{"formula": "Sc2Ti4Al3C3", "sg": "C2/c", "xc": "DFT-r2SCAN", "elastic constant C46 [GPa]": -0.8}
{"formula": "In3 Zr2", "sg": "Fdd2, no. 43", "xc": "DFT-r2SCAN", "zz component of the Zr electric-field-gradient tensor in its principal axis system [×10²¹ V/m²]": -3.49, "Zr quadrupolar asymmetry parameter ηQ": 0.49, "Zr quadrupolar coupling constant CQ (absolute value) [MHz]": 14.9, "highest nuclear quadrupole resonance frequency of zirconium [MHz]": 4.27}